C$_{14}$H$_{20}$ClN (P2$_1$, #4) was studied in r2SCAN+rVV10, where its effective hole mass parallel to a equals 1.6 mₑ and its m*$_h$,b equals 2.2 mₑ.

Ti$_2$Se$_3$ (R$\bar{3}$c, #167) was studied in PBEsol, where its lowest q = 0 optical phonon frequency ν$_{opt}$ (minus sign if imaginary) equals 85.73 1/cm.

Within r²SCAN, Pt3Cu2Zn (P-3m1) is found to have a bare Drude plasma energy of 5.40 eV, a first (lowest) plasmon energy of 18.65 eV, a localised surface plasmon Q factor (−ε$_1$/ε$_2$) for 633 nm light of 0.24, an α$_s$ (opaque sample) of 37 %, a visible light transmittance of a 10 nm film of 21 % and a width of the energy range where the principal components of Re ε differ in sign of 0.00 eV.

MnCuAu$_2$ (Pmmn, #59) was studied in r²SCAN, where its manganese site moment equals 4.17 μB and its gold site moment equals 0.06 μB.

spinel ZnGa$_2$O$_4$ (Fd$\bar{3}$m, #227) was studied in r²SCAN, where its maximum M$_2$ (longitudinal acoustic mode) equals 1.46 10⁻¹⁵ s³/kg, its maximum Brillouin figure of merit n⁷p²/(ρv) equals 28.7 10⁻⁹ m² s/kg, its orientation-averaged dn/dp equals -2.51 10⁻³ per GPa and its largest stress-optical coefficient equals 3.16 per TPa.

CaPdCuZn (R3m, #160) was studied in r²SCAN, where its interband imaginary permittivity ε″ at 3 eV equals 5.2 and its interband imaginary permittivity ε″ at 5 eV equals 4.2.

Within a learned potential, a-Al$_{16.6}$Si$_{15.9}$Ti$_{3.6}$O$_{63.9}$ is found to have a density ρ of 2.532 g cm⁻³, a number density n of 72.990 atoms/nm³ and a coordination number averaged over all cations of 4.208.

PtP$_2$ (Pnnm, #58) was studied in r²SCAN, where its one-dimensional r.m.s. amplitude of vibration of platinum atoms at 0 K equals 0.025 angstrom and its one-dimensional r.m.s. amplitude of vibration of phosphorus atoms at 0 K equals 0.040 angstrom.

Within HSE06, C(100) (Fd$\bar{3}$m, #227) (top layer C, then C, from the bulk band edges) is found to have an E$_{vac}$ − E$_{CBM}$ of 1.20 eV. Measurements on it find a surface electron affinity of 0.8 eV (diamond, (100) face).

Within r²SCAN, Ti$_2$AgZn (P4mm, #99) is found to have a real part of the dielectric function at 633 nm of -5.5 and an imaginary permittivity ε″ at 633 nm of 27.

CoPt$_4$Be (P4/mmm, #123) was studied in r²SCAN, where its reflectance at a wavelength of 450 nm equals 62 %, its reflectance at a wavelength of 550 nm equals 66 %, its reflectance at a wavelength of 633 nm equals 69 % and its reflectance at a wavelength of 650 nm equals 69 %.

Within r²SCAN, LaAu$_2$GaSi (P4/nmm, #129) is found to have a real part of the dielectric function at 633 nm of 2.8 and an imaginary permittivity ε″ at 633 nm of 17.